DFT results

CaAgZnCl5 (C2/c)
functional: r2SCAN+rVV10
nearest neighbours (Zn–Cl): 2.24 Å
nearest neighbours (Ag–Cl): 2.56 Å
nearest neighbours (Ca–Cl): 2.68 Å

In2PaI4Cl2 (C2/m)
functional: r2SCAN+rVV10
nearest neighbours (Pa–Cl): 2.58 Å
nearest neighbours (Pa–I): 3.05 Å
nearest neighbours (In–Cl): 3.30 Å

Fe8As (I4/mmm)
functional: r²SCAN
nearest neighbours (Fe–Fe): 2.45 Å
nearest neighbours (Fe–As): 2.46 Å

HfZrN2 (R-3m)
functional: r²SCAN
nearest neighbours (Hf–N): 2.24 Å
nearest neighbours (Zr–N): 2.31 Å

Cm2SiI2 (P-3m1)
functional: r2SCAN+rVV10
nearest neighbours (Cm–Si): 2.93 Å
nearest neighbours (Cm–I): 3.20 Å

K4CePa3O12 (Im-3m)
functional: r²SCAN
nearest neighbours (Pa–O): 2.12 Å
nearest neighbours (Ce–O): 2.24 Å
nearest neighbours (K–O): 3.08 Å

AcTcO4Br (C2/m)
functional: r²SCAN
nearest neighbours (Tc–O): 1.72 Å
nearest neighbours (Ac–O): 2.53 Å
nearest neighbours (Ac–Br): 3.12 Å

CePd2Si2 (I4/mmm)
functional: r²SCAN
nearest neighbours (Si–Si): 2.36 Å
nearest neighbours (Pd–Si): 2.48 Å
nearest neighbours (Ce–Si): 3.22 Å

monoclinic CuF2 (P21/c)
functional: r²SCAN
nearest neighbours (Cu–F): 1.90 Å

(AsCl3)3(Cl2) (Cm)
functional: r2SCAN+rVV10
nearest neighbours (Cl–Cl): 2.00 Å
nearest neighbours (As–Cl): 2.17 Å

C2H4Cl2 (Pnma)
functional: r2SCAN+rVV10
nearest neighbours (C–H): 1.09 Å
nearest neighbours (C–Cl): 1.80 Å

Zr3In (Pm-3n)
functional: r²SCAN
nearest neighbours (Zr–Zr): 2.82 Å
nearest neighbours (Zr–In): 3.16 Å

LaZrAu2Ga2 (P-6m2)
functional: r²SCAN
nearest neighbours (Au–Ga): 2.58 Å
nearest neighbours (Zr–Ga): 2.96 Å
nearest neighbours (La–Au): 3.34 Å

K2LiCaBr5 (Cmc21)
functional: r2SCAN+rVV10
nearest neighbours (Li–Br): 2.42 Å
nearest neighbours (Ca–Br): 2.83 Å
nearest neighbours (K–Br): 3.21 Å

LiBa2Cu3O6 (Fmmm)
functional: r²SCAN
nearest neighbours (Cu–O): 1.83 Å
nearest neighbours (Li–O): 2.24 Å
nearest neighbours (Ba–O): 2.71 Å

ordered Ba0.5Sr0.5Zn2 (Immm)
functional: r²SCAN
nearest neighbours (Zn–Zn): 2.60 Å
nearest neighbours (Ba–Zn): 3.41 Å
nearest neighbours (Sr–Zn): 3.42 Å